DFT results

When Sr₃TiIrO₇ [I4mm, tetragonal] is calculated with r2SCAN meta-GGA, the calculated VBM–CBM gap is 0.00 eV.